According to B3LYP, B2 LaMg (Pm-3m) has a conventional cell volume (Z = 1) of 64.60 Å³. At the r2SCANh level, Ag16Cd8PtGe7S32 (P1) shows a unit-cell volume (Z = 1) of 1464 Å³. At the rev-vdW-DF2 level, HgO (Ama2) shows a volume of the unit cell (16 atoms) of 278.7 Å³ and a volume per atom of 17.42 Å³. According to DFT (r2SCAN), Sc3AlN4 (C2/m) has a volume of the unit cell of 171.3 Å³, a number of atoms in the cell of 16 and a volume per atom of 10.71 Å³. At the DFT (r2SCAN) level, Sc6TeSe (Amm2) shows a volume of the conventional unit cell (16 atoms) of 359.9 Å³. According to DFT (r2SCAN), Ta2WZn (Fm-3m) has a conventional cell volume (Z = 4) of 264.3 Å³. According to DFT-PBEsol, HfTiGe2Si2 (F222) has a cell volume V of 375.3 Å³ and a number of atoms in the cell of 24. At the hybrid DFT (HSE06) level, GaAlP2 (P-4m2) shows a unit cell volume of 81.84 Å³ and a number of atoms in the cell of 4. At the DFT (r2SCAN) level, double perovskite Sr2CoFeO6 (Fm-3m) shows a unit cell volume (40 atoms) of 443.2 Å³. At the r2SCAN+rVV10 level, NaSc3Sb2O8 (P-3m1) shows a unit cell volume (14 atoms) of 231.8 Å³ and a volume per atom of 16.56 Å³. At the DFT-PBEsol level, L12 LaTl3 shows a volume of the unit cell (4 atoms) of 110.1 Å³. According to r2SCAN+D3(BJ), MoO2 (Fd-3m) has a unit cell volume of 543.5 Å³ and a number of formula units Z of 16. At the r2SCAN+rVV10 level, VRe2O9 (P4/ncc) shows a unit cell volume of 625.9 Å³ and a number of formula units Z of 4. According to GFN1-xTB (tight binding), GaAl5P5As (Cm) has a unit cell volume of 518.5 Å³ and a number of formula units Z of 2. According to DFT-PBEsol, Mg2PtSi (P63/mmc) has a volume of the conventional unit cell of 133.9 Å³ and a number of atoms in the cell of 8. According to HISS, Ta4Au (I4/m) has a unit-cell volume of 178.4 Å³, a number of atoms in the cell of 10 and a volume per atom of 17.84 Å³. According to DFT (r2SCAN), Zr3Os3SiP2 (P-62m) has a volume of the conventional unit cell (Z = 1) of 139.6 Å³. At the PET-OMat-S (machine-learned potential) level, SrSnWO6 (P312) shows a cell volume V (9 atoms) of 136.3 Å³. According to PET-OMat-S (machine-learned potential), Re4FeAl5 (P4/mmm) has a volume of the conventional unit cell of 138.9 Å³ and a number of formula units Z of 1. According to PET-OMAD-S (machine-learned potential), GaAl2P2As (Imm2) has a volume of the unit cell (Z = 2) of 253.8 Å³. According to DFT (r2SCAN), BaMg4Ge2Si (P4/mmm) has a unit-cell volume of 186.2 Å³ and a number of atoms in the cell of 8. At the hybrid DFT (HSE06) level, 2H-AuAlO2 shows a unit cell volume (Z = 2) of 88.92 Å³ and a volume per atom of 11.11 Å³. At the DFT (r2SCAN) level, Sc2TiSi (I-4) shows a unit cell volume of 636.5 Å³ and a number of formula units Z of 8. At the DFT (r2SCAN) level, Sr3Rh2Ge7 (Cmmm) shows a cell volume of 515.8 Å³ and a number of formula units Z of 2.